With r2SCAN+rVV10, we obtain for monoclinic C<sub>2</sub>H<sub>9</sub>GaN<sub>2</sub> (Cc) an E<sub>hull</sub> of 270 meV per atom, an energy of cohesion of 3.58 eV atom⁻¹ and a density ρ of 1.74 g/cc.

Calculations on rhombohedral Hf<sub>3</sub>Te<sub>2</sub>Se (R32) with LDA yield a lowest zone-center optical phonon frequency (negative if imaginary) of 93.18 cm-1.

Calculations on hexagonal CaCuAs (P6<sub>3</sub>/mmc) with r2SCAN shifted to the HSE06 gap yield a zero-frequency electronic refractive index of 3.44, a high-frequency dielectric constant ε<sub>∞</sub> of 11.8, a n(589 nm) of 4.65, a birefringence Δn at long wavelengths of 0.372, a birefringence at 589 nm of 0.110 and a direct absorption edge (α = 1 μm⁻¹) of 1.34 eV.

With GGA-PBEsol, we obtain for cubic Ta<sub>2</sub>MoMn (Fm-3m) a ΔE<sub>f</sub> of -0.19 eV atom⁻¹.

With r²SCAN, we obtain for the (110) surface of MoIn26SnP26 (F-43m) a surface energy of 0.57 J m-2.

With GGA-PBEsol, we obtain for monoclinic Hf<sub>2</sub>Ta<sub>3</sub>Si<sub>4</sub> (P2<sub>1</sub>/c) a N(E) within ~0.4 eV of E<sub>F</sub> of 0.350 states/eV per atom.

Calculations on tetragonal SrMoO<sub>4</sub> with HSE yield a theoretical direct gap E<sub>g</sub>^dir of 5.25 eV and a theoretical E<sub>g</sub>^SOC of 5.24 eV.

Calculations on Sb in place of Si at the interface of NiSi(010) on Si(001) (1.69×10¹⁴ per cm²) with r²SCAN (remark: an idealized interface; this method failed its lab check) yield an electron Schottky barrier height of 0.29 eV and a valence-band Schottky barrier of 0.49 eV.

With GGA-PBEsol, we obtain for tetragonal In<sub>4</sub>AlPAs<sub>4</sub> (I-4m2) (remark: without LO-TO splitting) a highest phonon wavenumber at q = 0 (without LO–TO splitting) of 344 cm-1.

With G0W0 from r2SCAN (with r2SCAN's spin-orbit coupling added), we obtain for monoclinic LiCaBr<sub>3</sub> (P2<sub>1</sub>/m) a theoretical lowest direct G₀W₀ quasiparticle gap including SOC of 7.39 eV and a smallest vertical gap minus band gap by single-shot GW including spin-orbit effects of 0.00 eV.

Calculations on Mg5NiAu4 (P4/mmm) with r²SCAN yield a plasma frequency ω<sub>p</sub> of 7.19 eV, a root mean square (RMS) electron velocity on the Fermi surface of 10.3 ×10⁵ m/s, a product of resistivity and mean free path of 10.2 ×10⁻¹⁶ Ω m², a plasma frequency along the direction where it is lowest of 6.30 eV, a maximum plasma frequency of 7.59 eV and a best-axis ρλ of 9.38 ×10⁻¹⁶ Ω m².

Calculations on orthorhombic Sn<sub>3</sub>PbSi<sub>2</sub> (Imm2) ((100)-plane biaxial strain: +3.6%, cell clamped out of plane) with HSE yield a N(E) within ~0.2 eV of E<sub>F</sub> of 0.076 states/eV per atom, a strain energy of 27.52 meV per atom and an average in-plane stress (σ<sub>xx</sub> + σ<sub>yy</sub>)/2 (tensile > 0) of 3.635 GPa.